{"compound": "ordered Cs0.5K1.5Se", "space_group": "Pmc21", "method": "r²SCAN with spin–orbit coupling", "VB spin splitting [meV]": 0.00, "energy separation of the spin-split conduction bands [meV]": 0.00}